* ScInN2 (I41/amd): DFT-r2SCAN unit cell volume 193.7 Å³, number of formula units Z 4
* Mg2Pd3Sn (C2/m, no. 12): DFT-HSE06 unit cell volume 197.5 Å³, number of atoms in the cell 12, volume per atom 16.45 Å³
* CsNa2TaS4 (I-42m, no. 121): DFT-HSE06 unit cell volume (Z = 2) 478.9 Å³
* MgMn2Se2S (P3m1): DFT-r2SCAN unit cell volume 289.8 Å³, number of formula units Z 2
* YPd4Cu2Ga (R-3m, no. 166): DFT-PBEsol unit cell volume (hexagonal axes) 361.5 Å³, number of formula units Z 3, volume per atom 15.06 Å³
* NbMo2CrN2 (P4mm, no. 99): DFT-PBEsol unit cell volume (6 atoms) 69.57 Å³
* Ti2CN (P63/mmc): BEEF-vdW unit cell volume (8 atoms) 81.31 Å³
* Cu2CdI4 (I-42m, no. 121): PET-MAD-S 1.6 (machine-learned potential) unit cell volume (14 atoms) 460.8 Å³